Computed values

AlPt2Nb (space group Fm-3m) | RPA@r²SCAN | heat of formation: -0.64 eV atom⁻¹
Re2CoSr4O12 (space group R-3m) | r²SCAN+U | heat of formation: -2.55 eV atom⁻¹
In4BiP3 (space group Amm2) | r²SCAN+rVV10 | heat of formation: -0.20 eV atom⁻¹
palladium diantimonide (PdSb2) (space group Pnnm) | HSE | heat of formation: -0.44 eV atom⁻¹
Rh2HfY2 (space group P4/mbm) | r²SCAN | heat of formation: -0.69 eV atom⁻¹
ZnTlAlSe3Te (space group P1) | HSE | heat of formation: -0.62 eV atom⁻¹
Be5Rh3 (space group Cmmm) | r²SCAN | heat of formation: -0.62 eV atom⁻¹
Cs2RbCdF5 (space group Immm) | r²SCAN | heat of formation: -2.76 eV atom⁻¹
AsSAt (space group P21/c) | r²SCAN+rVV10 | heat of formation: -0.14 eV atom⁻¹
Sn3TiS6Se2 (space group C2) | GGA-PBEsol | heat of formation: -0.57 eV atom⁻¹
ScMgCsS3 (space group Cmcm) | r²SCAN+rVV10 | heat of formation: -1.88 eV atom⁻¹
ThSi2-type yttrium disilicide (space group I41/amd) | GGA-PBEsol | heat of formation: -0.63 eV atom⁻¹
Ni7Mn (space group Im-3m) | GGA-PBEsol | heat of formation: 0.07 eV atom⁻¹
HfMo4Se9Te (space group P3m1) | rVV10 | heat of formation: -0.44 eV atom⁻¹
Zn6Nb2Ti (space group P6/mmm) | r²SCAN | heat of formation: -0.14 eV atom⁻¹
K2GeSe2S (space group C2/m) | r²SCAN+rVV10 | heat of formation: -1.04 eV atom⁻¹
PdRhLa2B2N2 (space group C2) | PET-OMat-S (machine-learned potential) | heat of formation: -1.10 eV atom⁻¹
beta-yttrium trifluoride | LAK | heat of formation: -4.58 eV atom⁻¹; vs observed: formation enthalpy -1718.8 kJ/mol (298 K)
ordered Mg0.2Cd0.8O (space group I4/m) | r²SCAN | heat of formation: -1.55 eV atom⁻¹
CuNbO3 (space group C2/m) | r²SCAN | heat of formation: -2.14 eV atom⁻¹
CoBaP (space group P21/c) | r²SCAN | heat of formation: -0.75 eV atom⁻¹
Ga2RuNiLa (space group I-4m2) | r²SCAN | heat of formation: -0.55 eV atom⁻¹
Cr2Cs3Cl9 (space group P63/mmc) | r²SCAN+U+rVV10 | heat of formation: -1.89 eV atom⁻¹
Mo2Pt (space group I41/amd) | r²SCAN | heat of formation: -0.14 eV atom⁻¹